1. orthorhombic GeS (space group Pnma), holes: HSE06+SOC thermoelectric power at room temperature and a carrier density of 1e+18 cm⁻³ 516 uV/K, thermoelectric power at room temperature and a carrier density of 1e+19 cm⁻³ 320 uV/K, thermoelectric power at room temperature and a carrier density of 1e+20 cm⁻³ 146 uV/K, thermoelectric power at room temperature and a carrier density of 1e+21 cm⁻³ 68 uV/K
2. In3VO7 (space group Cmcm), electrons: HSE06+SOC thermoelectric power at room temperature and a carrier density of 1e+18 cm⁻³ -588 uV/K, thermoelectric power at room temperature and a carrier density of 1e+19 cm⁻³ -393 uV/K, thermoelectric power at room temperature and a carrier density of 1e+20 cm⁻³ -217 uV/K, thermoelectric power at room temperature and a carrier density of 1e+21 cm⁻³ -77 uV/K